DFT results

Q: What does r²SCAN give for trigonal Y2GaBr [No. 164] (remark: the magnetic order is undecided)?
A: The total magnetic moment per formula unit is 0.58 μB.

Q: What does r2SCAN+U give for monoclinic K2AgPuCl6 [No. 14]?
A: The total magnetic moment per formula unit is 5.0 μB.